First-principles data

r2SCAN meta-GGA run on Ni7Pd9 in I4/mmm (remark: doubtful: a reported test of magnetic order or of stability may not show what is said of it; another spin order may be lower) finished: net magnetic moment = 0.63 μB/formula unit
r2SCAN meta-GGA run on Nb₄MoS₄ in No. 87 finished: magnetic moment = 0.00 μB/formula unit
r2SCAN meta-GGA run on Li3NbO4 in P2/c finished: net moment per formula unit = 0.00 μB
r2SCAN meta-GGA run on ZnHf₂O₅ in No. 9 finished: total spin moment = 0.00 μB/formula unit
r2SCAN+rVV10 run on PbYBiZrO6 in P1 finished: net magnetic moment = 0.00 μB/formula unit
r2SCAN+SOC run on Co₂B in No. 194 (remark: another spin order may be lower) finished: magnetic moment per formula unit = 2.46 μB
LDA+U run on U₃O₈ in No. 189 (remark: other calculations of this phase find no net moment) finished: total magnetic moment per formula unit = 2.00 μB
r2SCAN meta-GGA run on Na₃Mn₂TiS₆ in No. 12 finished: magnetic moment per formula unit = 0.00 μB
r2SCAN meta-GGA run on YIrAl in Pnma finished: net magnetic moment = 0.00 μB per formula unit
WC run on GdGaO₃ in No. 161 (remark: another spin order may be lower) finished: total spin moment = 7.0 μB/formula unit
r2SCAN meta-GGA run on V3C2F in P-4m2 (remark: another spin order may be lower) finished: magnetic moment per formula unit = 3.10 μB
r2SCAN meta-GGA run on BeMoO4 in P3121 finished: total spin moment = 0.00 μB/formula unit
HSE06 hybrid DFT run on BeMnAl₂O₆ in No. 141 finished: total spin moment per formula unit = 0.00 μB
r2SCAN meta-GGA run on Ba₃NbVO₇(O₂) in No. 1 finished: magnetic moment per formula unit = 0.00 μB
r2SCAN meta-GGA run on Fe₈Ga in No. 12 finished: total spin moment = 20.66 μB/formula unit
r2SCAN meta-GGA run on La3SiN4F in Pnma finished: net moment = 0.00 μB/formula unit
r2SCAN meta-GGA run on NaBa2CoN2 in P42/mnm finished: total spin moment = 2.00 μB per formula unit
r2SCAN+U run on ScTiO3 in R-3 finished: total magnetic moment per formula unit = 0.00 μB
r2SCAN meta-GGA run on Sr₂LaScO₅ in No. 18 finished: net magnetic moment per formula unit = 0.00 μB
r2SCAN meta-GGA run on CuIr₁₈O₄₀ in No. 25 (remark: the magnetic order is undecided) finished: magnetic moment per formula unit = 1.55 μB
r2SCAN meta-GGA run on YGaMoO₆ in No. 188 finished: net magnetic moment = 0.00 μB per formula unit
r2SCAN meta-GGA run on ScAlSi in No. 62 finished: magnetic moment = 0.00 μB/formula unit
r2SCAN meta-GGA run on BaThSc2IrGeN in P4/nmm finished: magnetic moment = 0.00 μB per formula unit
r2SCAN meta-GGA run on Li₂RaZn₂O₄ in No. 12 finished: net moment = 0.00 μB per formula unit
DFT-LDA run on Ni₃Pt in No. 194 finished: total magnetic moment = 2.34 μB/formula unit
r2SCAN meta-GGA run on Na₂ZnGeS₄ in No. 82 finished: magnetic moment = 0.00 μB/formula unit
PBEsol+SOC run on UHg2 in P6/mmm (remark: other calculations of this phase find no net moment) finished: magnetic moment = 2.91 μB per formula unit
DFT-LDA run on PbSrRu₂O₆ in No. 99 (remark: another spin order may be lower) finished: magnetic moment = 2.83 μB/formula unit
r2SCAN meta-GGA run on Zn₂SbAs in No. 29 finished: magnetic moment = 0.00 μB/formula unit
DFT (PBEsol) run on Fe5Al4Si in P4/mmm finished: net magnetic moment per formula unit = 2.48 μB
r2SCAN+U run on MnFe₃In₃GaO₁₂ in No. 63 finished: magnetic moment per formula unit = 0.00 μB
r2SCAN meta-GGA run on Sn2Ge in C2/m finished: net magnetic moment = 0.00 μB/formula unit